According to r²SCAN, Al3GaP2As2 (No. 38) has a softest optical mode frequency at q = 0 (negative if unstable) of 81.40 cm⁻¹, a mean high-frequency relative permittivity of 8.366 and a long-wavelength index of refraction (isotropic average) of 2.892. At the r2SCAN+rVV10 with HSE06 band edges level, a tetragonal Mn2Au (001) contact on matlockite-type BaHBr (001) (remark: this method failed a lab check: a barrier's change between two metals on one substrate) shows a Schottky barrier to the conduction band of 1.83 eV and a Schottky barrier to the valence band of 2.25 eV. At the GGA-PBEsol level, NiAuSn (No. 139) (uniaxial [100] strain of -1.5%) shows a calculated band gap of 0.00 eV. According to r2SCAN+rVV10, Hg3Zn3Se4S2(001) (No. 115) (remark: may be polar) has an E_surf of 1.34 J m-2. According to r2SCAN+rVV10, CsCd2ScBr8 (C2/m) has an effective electron mass in the b direction of 0.79 mₑ, an electron effective mass along a of 1.2 mₑ and a conduction-band effective mass normal to the (001) plane of 19 mₑ. According to r2SCAN+U+rVV10, Rb2LiTiCl6 (No. 12) has an effective electron mass in the b direction of 3.3 mₑ. According to HSE06 + spin-orbit coupling, the In0.75Al0.25As0.625P0.375/Ga0.0625In0.9375P heterojunction, (001) orientation, at the in-plane lattice constant of InP has a conduction band lineup (Ga0.0625In0.9375P measured from In0.75Al0.25As0.625P0.375) of -0.043 eV, a valence band lineup (In0.75Al0.25As0.625P0.375 measured from Ga0.0625In0.9375P) of 0.173 eV, a calculated energy gap of In0.75Al0.25As0.625P0.375 of 1.234 eV and a calculated energy gap of Ga0.0625In0.9375P of 1.365 eV. According to r²SCAN, ScAl2Sn (No. 139) has an ε_2^inter(0.5 eV) of 39, an ε_2^inter(0.75 eV) of 26, an ε_2^inter(1 eV) of 26, an ε_2^inter(1.25 eV) of 34, an ε_2^inter(1.5 eV) of 37 and an ε_2^inter(2 eV) of 43. According to r2SCAN+rVV10, C15H18N2O3 (P21) has a calculated minimum direct band gap of 3.66 eV. At the r2SCAN+U level, Mg2NiO4 (No. 74) (remark: without LO-TO splitting) shows a maximum zone-center phonon frequency (no LO-TO splitting) of 709 cm⁻¹. According to AM05+U, LiCdBN2 (I-4m2) has a direction-averaged hole mass m_h (harmonic mean) of 0.897 mₑ, a G_Hill of 19.74 GPa, an isotropic Young's modulus in the Voigt–Reuss–Hill (VRH) scheme of 54.67 GPa, a second-order elastic constant C11 of 105.9 GPa and a second-order elastic constant C12 of 50.92 GPa. At the MPB, on r2SCAN with the gap of HSE06 level, wurtzite-derived ZnSiN2 shows a min. pitch of two adjacent waveguides operating at 633 nm of 984 nm.